Task: estimate the DFT (PBE) result for rock salt tantalum nitride.
Answer: volume of the conventional unit cell (Z = 4) 86.36 Å³ and volume per atom 10.80 Å³

Task: estimate the r2SCAN meta-GGA result for AlGa3InSb5 (space group R3m).
Answer: volume of the conventional unit cell (hexagonal axes) 906.6 Å³ and number of formula units Z 3

Q: What does DFT (PBEsol) give for Zr6C5 (space group C2/m)?
A: The volume of the conventional unit cell (22 atoms) is 306.8 Å³ and the volume per atom is 13.95 Å³.

Task: estimate the r2SCAN+U result for Li3VO4 (lithium orthovanadate) (space group I-42m).
Answer: volume of the conventional unit cell (16 atoms) 167.8 Å³

Q: What does GFN1-xTB (tight binding) give for Ge5Si3 (space group P-4m2)?
A: The volume of the conventional unit cell is 186.8 Å³ and the number of atoms in the cell is 8.

Task: estimate the HSE06 hybrid DFT result for LiLaS2 (space group Pmmn).
Answer: volume of the conventional unit cell (Z = 2) 177.1 Å³

Task: estimate the r2SCAN+D3(BJ) result for SnMgS3 (space group R-3).
Answer: volume of the conventional unit cell (hexagonal axes, 30 atoms) 622.6 Å³ and volume per atom 20.75 Å³

Q: What does HSE06 hybrid DFT give for Ga2CuSc (space group Cmcm)?
A: The volume of the conventional unit cell (Z = 4) is 258.7 Å³ and the volume per atom is 16.17 Å³.

Q: What does revTPSS give for Mg2GeSe4 (space group Pnma)?
A: The volume of the conventional unit cell (Z = 4) is 673.4 Å³ and the volume per atom is 24.05 Å³.

Task: estimate the rVV10 result for C18H19I2FeN6O3S2 (space group Cc).
Answer: volume of the conventional unit cell 2365 Å³ and number of formula units Z 4

Task: estimate the DFT (PBE) result for Ti2PbBaO6 (space group Pmm2).
Answer: volume of the conventional unit cell 139.8 Å³, number of formula units Z 1 and volume per atom 13.98 Å³

Q: What does rVV10 give for CeCo3B2 (space group P6/mmm)?
A: The volume of the conventional unit cell (Z = 1) is 67.68 Å³.

Q: What does r2SCAN+rVV10 give for KAgCl2 (potassium dichloroargentate) (space group P21/c)?
A: The volume of the conventional unit cell (16 atoms) is 409.1 Å³.

Task: estimate the vdW-DF3-opt2 result for BiNiZr2P (space group P63/mmc).
Answer: volume of the conventional unit cell (Z = 2) 189.3 Å³ and volume per atom 18.93 Å³

Task: estimate the r2SCAN meta-GGA result for Al8Mg3Ca (space group P3m1).
Answer: volume of the conventional unit cell 229.0 Å³ and number of formula units Z 1

Task: estimate the DFT (PBEsol) result for La3Pd20Ge6 (space group Fm-3m).
Answer: volume of the conventional unit cell (116 atoms) 1923 Å³

Task: estimate the DFT (PBEsol) result for Ni2Pd3CoSi3 (space group I-4m2).
Answer: volume of the conventional unit cell 252.1 Å³, number of atoms in the cell 18 and volume per atom 14.01 Å³

Task: estimate the DFT (PBEsol) result for TiSnSrBaO6 (space group Pmmm).
Answer: volume of the conventional unit cell (Z = 1) 129.5 Å³

Task: estimate the r2SCAN meta-GGA result for TbHS (space group P-6m2).
Answer: volume of the conventional unit cell (3 atoms) 45.90 Å³

Task: estimate the DFT (PBEsol) result for rutile zinc fluoride (space group P42/mnm).
Answer: volume of the conventional unit cell (Z = 2) 69.95 Å³

Q: What does PET-OMAD-S (machine-learned potential) give for Cd2SSe (space group R3m)?
A: The volume of the conventional unit cell (hexagonal axes) is 316.6 Å³, the number of formula units Z is 3 and the volume per atom is 26.39 Å³.

Q: What does r2SCAN meta-GGA give for Ba3LaNb3O12 (space group P-1)?
A: The volume of the conventional unit cell (38 atoms) is 540.7 Å³.

Task: estimate the r2SCAN meta-GGA result for SrInAlTe4 (space group P4/nbm).
Answer: volume of the conventional unit cell 501.2 Å³ and number of formula units Z 2

Task: estimate the DFT (PBEsol) result for Pb2SnS2Te (space group P3m1).
Answer: volume of the conventional unit cell (Z = 1) 164.1 Å³ and volume per atom 27.35 Å³

Task: estimate the r2SCAN meta-GGA result for MoPdNi2Ge2 (space group P4mm).
Answer: volume of the conventional unit cell 81.25 Å³ and number of formula units Z 1

Q: What does DFT (PBEsol) give for TiHfOS (space group R3m)?
A: The volume of the conventional unit cell (hexagonal axes, 12 atoms) is 155.3 Å³.

Q: What does PBE+U give for Ag8Pd12Eu3P6 (space group Fm-3m)?
A: The volume of the conventional unit cell (116 atoms) is 2057 Å³ and the volume per atom is 17.73 Å³.

Task: estimate the r2SCAN+rVV10 result for Al2SrSe2S2 (space group Cccm).
Answer: volume of the conventional unit cell (Z = 4) 698.3 Å³

Q: What does r2SCAN+rVV10 give for Al2BiS4 (space group P4/nnc)?
A: The volume of the conventional unit cell is 670.9 Å³ and the number of formula units Z is 4.

Task: estimate the DFT (PBEsol) result for AlCo3W2 (space group Cmmm).
Answer: volume of the conventional unit cell 147.3 Å³ and number of atoms in the cell 12

Q: What does DFT (PBEsol) give for AgCu2Rh (space group P2/m)?
A: The volume of the conventional unit cell is 53.44 Å³ and the number of formula units Z is 1.

Q: What does AM05 give for SnTi4GeO12 (space group C222)?
A: The volume of the conventional unit cell (36 atoms) is 710.4 Å³.